First-principles data

* Mn2AuSi (P4/mmm): PBEsol magnetic moment 0.00 μB per formula unit
* Cr<sub>2</sub>Te<sub>3</sub> (#148): PBE magnetic moment 6.06 μB/formula unit
* Ba<sub>3</sub>Cr<sub>2</sub>O<sub>8</sub> (#5): r2SCAN magnetic moment 2.00 μB/formula unit
* Na6FeO4 (P63mc): PBE+U magnetic moment 0.00 μB per formula unit
* YRh<sub>2</sub>Ge<sub>2</sub> (#139): r2SCAN net moment per formula unit 0.00 μB
* Sr<sub>3</sub>CdS<sub>4</sub> (#215): r2SCAN total spin moment 0.00 μB/formula unit
* MnF<sub>3</sub> (#227): PBE magnetic moment per formula unit 4.0 μB
* UAg2CeO2Te2 (P4mm, No. 99): r2SCAN total magnetic moment 4.0 μB per formula unit